Calculations on CuNi3Y2As4 in P-4m2, no. 115 with r2SCAN yield an electrons per atom (filled shells, Y 4d) of 2.2, an electrons per atom (filled shells, Ni 3d) of 8.9, a band centre from the Fermi level (filled shells, Ni 3d) of -2.37 eV, an electrons per atom (filled shells, Cu 3d) of 9.7, a band centre from the Fermi level (filled shells, Cu 3d) of -3.75 eV and an electrons per atom (filled shells, As 4s) of 1.6.
With LDA, we obtain for TiFe4In in F-43m (remark: doubtful) a volume of 12.3 Å³/atom.
Calculations on USc2Tl3Se6 in C2/m, no. 12 with r2SCAN+rVV10 yield a nearest neighbours (Sc–Se) of 2.73 Å, a nearest neighbours (U–Se) of 2.89 Å and a nearest neighbours (Tl–Se) of 3.20 Å.
With r2SCAN+rVV10, we obtain for LaSeCl in Pnma a shear modulus of 34.5 GPa, a Young's modulus of 89.1 GPa, a Poisson ratio of 0.29, a density of 5.59 g/cm³, a hydrostatic bulk modulus of 71.0 GPa and a universal anisotropy index of 0.16.
With r2SCAN+rVV10, we obtain for CsAgHfTe2Se in P21/m a calculated band gap of 0.35 eV.
With r2SCAN+rVV10, we obtain for C6H8MnO4 in C2/c an energy of formation of -0.65 eV/atom.
Calculations on Ni2PdCu3Fe6 in P4/mmm, no. 123 (-0.75% biaxial strain in the (001) plane) with HISS yield a net moment of 1.68 μB/atom.
With r2SCAN, we obtain for ScCoH3 in Cmcm a mean electron mass of 0.70 m_e.
Calculations on PdTh6C4 in Cmcm, no. 63 with r2SCAN yield a volume of 21.4 Å³/atom.
With r2SCAN, we obtain for Tc2Ba3O9 in R-3m, no. 166 a net moment of 0.14 μB/atom.
With r2SCAN+rVV10, we obtain for HgTl2Cl4 in Pbam, no. 55 an electron density of states mass of 1.3 m_e, an effective density of conduction states at 300 K of 3.5e+19 per cm³, a distance to the next conduction band of 0.27 eV, a hole mass of 1.3 m_e, a hole density of states mass of 1.4 m_e and an effective density of valence states at 300 K of 4.1e+19 per cm³.
Calculations on C2H8CdI2N4O2 in P2_1/c, no. 14 with PBEsol (remark: doubtful: it includes the strain energy of another functional's geometry) yield an energy of formation of -0.61 eV/atom.
Calculations on aluminum arsenide (001) covered by MoAl5 with r2SCAN with HSE06 band edges (remark: this method failed its lab check) yield an electron barrier of 0.97 eV and a hole barrier of 1.03 eV.
With r2SCAN+rVV10 with HSE06 band edges, we obtain for Co on the Ge site in CdAg2GeTeSe3 in Cm, no. 8 (in the growth that favours it most) (remark: further charges may be stable) a formation energy with Fermi level at valence band top (charge +1) of 1.41 eV, a formation energy with Fermi level at valence band top (charge -1) of 1.53 eV and a formation energy with Fermi level at valence band top (charge -2) of 2.44 eV.
With PET-MAD-S 1.6+D3(BJ) (machine-learned potential), we obtain for a sheet of HBiSe2O6 in Cc (3 layers) a cleavage energy of 0.37 J/m2.
With r2SCAN, we obtain for MoNb2Si2 in P4/mbm, no. 127 an elastic constant (C11) of 396 GPa, an elastic constant (C12) of 141 GPa, an elastic constant (C13) of 145 GPa, an elastic constant (C33) of 310 GPa, an elastic constant (C44) of 155 GPa and an elastic constant (C66) of 132 GPa.
Calculations on ordered In0.75Al0.25Sb in I-42m, no. 121 with r2SCAN+rVV10 yield a hole mass (in the ab plane) of 0.35 m_e and a hole mass (along c) of 0.34 m_e.
Calculations on a bilayer with indium monoselenide on top of MoSi2N4 with HSE06 with r2SCAN's spin-orbit shift yield a calculated lower sheet's gap of 2.396 eV and a calculated upper sheet's gap of 2.388 eV.
Calculations on NbFr2F6 in C2/m, no. 12 with r2SCAN yield an energy above hull of 0.0 meV/atom, a density of 5.91 g/cm³ and a formation energy with spin-orbit coupling of -3.239 eV/atom.
Calculations on La2NiRhZn4 in Amm2 with r2SCAN yield an electrons per atom (filled shells, Rh 4d) of 8.6, a band centre from the Fermi level (filled shells, Rh 4d) of -2.46 eV, an electrons per atom (filled shells, Zn 3d) of 9.9 and a band centre from the Fermi level (filled shells, Zn 3d) of -7.24 eV.
With PBEsol, we obtain for a slab cut parallel to the (010) plane of PbInBa2P (about 10 Å thick (on the ordered crystal's own axes)) an electron affinity of 3.16 eV.
With LDA, we obtain for In on the Si site (6-fold site) in benitoite-type BaSi4O9 (1 in 8) a substitution energy of 6.05 eV.
Calculations on SnRhY4 in C2/c, no. 15 with r2SCAN yield a nearest neighbours (Y–Rh) of 2.83 Å and a nearest neighbours (Y–Sn) of 3.20 Å.
Calculations on omega-Ti (-0.75% uniaxial strain along [0001]) with HSEsol (remark: without LO-TO splitting) yield a top optical phonon of 258 cm-1.